First-principles data

formula  symmetry  system  functional  remark  b-axis lattice thermal conductivity at 300 K (BTE, r2SCAN) with the atomic mass of one element changed [W/(m K)]  lattice thermal conductivity along the c axis at 300 K (BTE, r2SCAN, one element's mass modified) [W/(m K)]
monoclinic Bi2MnScO6  C2/c  temperature: 300, mass of: Bi, mass: 45.0  Boltzmann equation in r2SCAN, with Bi's mass set to 45  without scattering by spins  2.53  3.45